LiH (Fm-3m), interstitial H by r2SCAN with HSE06 band edges -> number of singly occupied orbitals in the +1 charge state 0.00, number of singly occupied orbitals in the 0 charge state 1, number of singly occupied orbitals in the -1 charge state 0.00
orthorhombic YScO₃ (Ibca, orthorhombic), native Sc interstitial by r2SCAN with HSE06 band edges -> number of singly occupied orbitals in the +3 charge state 0.00, number of singly occupied orbitals in the +2 charge state 1, number of singly occupied orbitals in the 0 charge state 1, number of singly occupied orbitals in the -1 charge state 2, number of singly occupied orbitals in the -3 charge state 2